Compound, Space group, Theory, Remark, B/G, Speed of sound (longitudinal) [km s⁻¹], Transverse elastic wave velocity vt [km s⁻¹], vm [km s⁻¹], Debye temperature [K], Minimum lattice thermal conductivity [W/(m·K)]
La2CoNiC, P4/mmm, DFT-r2SCAN, "metallic, and in good metals electrons carry most of the heat", 2.46, 4.51, 2.31, 2.59, 284, 0.69
AuPd2Ti, Pmmn, DFT-r2SCAN, "metallic, and in good metals electrons carry most of the heat", 3.08, 4.65, 2.21, 2.49, 298, 0.81
Zr3Ti3Sn2Si, P-62m, DFT-r2SCAN, "metallic, and in good metals electrons carry most of the heat", 1.77, 5.76, 3.27, 3.64, 400, 0.93
GaGe2Bi, I-42d, r2SCAN+rVV10, "metallic, and in good metals electrons carry most of the heat", 1.77, 3.86, 2.19, 2.43, 241, 0.51
Mg2OSe, Pmmn, DFT-r2SCAN, -, 1.63, 6.44, 3.74, 4.15, 501, 1.3
Tutton salt Rb2Co(SeO4)2·6H2O, -, r2SCAN+U, -, 2.85, 3.65, 1.78, 2.00, 263, 0.78
InScSe2, R-3m, r2SCAN+rVV10, -, 1.68, 4.03, 2.32, 2.58, 263, 0.56
TiCrO4, P2_1/c, r2SCAN+U, -, 2.10, 9.33, 5.04, 5.62, 778, 2.3